Calculated properties

Ca2PdPt3Ga4 (space group P-4m2) | DFT (r2SCAN) | field gradient Vzz (Ca): 1.47 ×10²¹ V/m² | field gradient's asymmetry (Ca): 0.14 | quadrupole coupling size (Ca): 1.45 MHz | highest NQR line (Ca): 0.311 MHz | field gradient Vzz (Pd): 6.31 ×10²¹ V/m² | field gradient's asymmetry (Pd): 0.00
Pt9Sc2Y (space group #123) | DFT (r2SCAN) | field gradient Vzz (Y): 0.51 ×10²¹ V/m² | field gradient's asymmetry (Y): 0.00 | field gradient Vzz (Sc): -0.20 ×10²¹ V/m² | field gradient's asymmetry (Sc): 0.00 | quadrupole coupling size (Sc): 1.06 MHz | highest NQR line (Sc): 0.228 MHz
Fe3RuSc2 (space group #166) | DFT (r2SCAN) | field gradient Vzz (Ru): -6.36 ×10²¹ V/m² | field gradient's asymmetry (Ru): 0.00 | quadrupole coupling size (Ru): 70.8 MHz | highest NQR line (Ru): 21.2 MHz
AlCa5 (space group #65) | DFT (r2SCAN) | field gradient Vzz (Al): 1.42 ×10²¹ V/m² | field gradient's asymmetry (Al): 0.32 | quadrupole coupling size (Al): 5.02 MHz | highest NQR line (Al): 1.48 MHz
AgAu2Ba8P (space group #10) | DFT (r2SCAN) | field gradient Vzz (Ag): 5.07 ×10²¹ V/m² | field gradient Vzz (P): -0.24 ×10²¹ V/m²
Ba2NbO3N (space group Cmcm) | DFT (r2SCAN) | field gradient Vzz (Ba): -5.40 ×10²¹ V/m² | field gradient's asymmetry (Ba): 0.01 | quadrupole coupling size (Ba): 30.8 MHz | highest NQR line (Ba): 15.4 MHz | field gradient Vzz (Nb): -1.17 ×10²¹ V/m² | field gradient's asymmetry (Nb): 0.63
Sc2Ir5AlSi2 (space group P4/mbm) | DFT (r2SCAN) | field gradient Vzz (Sc): 2.32 ×10²¹ V/m² | field gradient's asymmetry (Sc): 0.33 | quadrupole coupling size (Sc): 12.3 MHz | highest NQR line (Sc): 2.61 MHz | field gradient Vzz (Al): 0.25 ×10²¹ V/m² | field gradient's asymmetry (Al): 0.00
Ni9Sc2W (space group #123) | DFT (r2SCAN) | field gradient Vzz (Sc): -0.08 ×10²¹ V/m² | field gradient's asymmetry (Sc): 0.00 | quadrupole coupling size (Sc): 0.410 MHz | highest NQR line (Sc): 0.088 MHz | field gradient Vzz (W): 2.38 ×10²¹ V/m² | field gradient's asymmetry (W): 0.00
Au2CNTi4 (space group #164) | DFT (r2SCAN) | field gradient Vzz (C): 0.10 ×10²¹ V/m² | field gradient's asymmetry (C): 0.00 | field gradient Vzz (N): -0.37 ×10²¹ V/m² | field gradient's asymmetry (N): 0.00 | quadrupole coupling size (N): 0.182 MHz | highest NQR line (N): 0.137 MHz
La3Ir2In3 (space group P-62m) | DFT (r2SCAN) | field gradient Vzz (La): -7.81 ×10²¹ V/m² | field gradient's asymmetry (La): 0.70 | quadrupole coupling size (La): 38.9 MHz | highest NQR line (La): 7.89 MHz | field gradient Vzz (In): -7.37 ×10²¹ V/m² | field gradient's asymmetry (In): 0.44
Fe2Ga4Zr3 (space group #12) | DFT (r2SCAN) | field gradient Vzz (Fe): 7.10 ×10²¹ V/m² | field gradient's asymmetry (Fe): 0.40
AgSbF6 (space group Fm-3m) | DFT (r2SCAN) | field gradient Vzz (Ag): 0.00 ×10²¹ V/m² | field gradient Vzz (Sb): 0.00 ×10²¹ V/m² | field gradient Vzz (F): 17.2 ×10²¹ V/m² | field gradient's asymmetry (F): 0.00
Al8Rh2Zn (space group #12) | DFT (r2SCAN) | field gradient Vzz (Rh): 2.16 ×10²¹ V/m² | field gradient's asymmetry (Rh): 0.45 | field gradient Vzz (Zn): 3.37 ×10²¹ V/m² | field gradient's asymmetry (Zn): 0.33 | quadrupole coupling size (Zn): 9.95 MHz | highest NQR line (Zn): 2.92 MHz
CuLaRaS3 (space group #63) | r2SCAN+rVV10 | field gradient Vzz (Cu): -2.11 ×10²¹ V/m² | field gradient's asymmetry (Cu): 0.11 | quadrupole coupling size (Cu): 11.2 MHz | highest NQR line (Cu): 5.61 MHz
V5SiC2 (space group I4/mcm) | DFT (r2SCAN) | field gradient Vzz (Si): 0.70 ×10²¹ V/m² | field gradient's asymmetry (Si): 0.00 | field gradient Vzz (C): 0.82 ×10²¹ V/m² | field gradient's asymmetry (C): 0.17
K3Bi2(AsO4)3 (space group C2/c) | DFT (r2SCAN) | field gradient Vzz (Bi): -18.5 ×10²¹ V/m² | field gradient's asymmetry (Bi): 0.24 | quadrupole coupling size (Bi): 188 MHz | highest NQR line (Bi): 31.2 MHz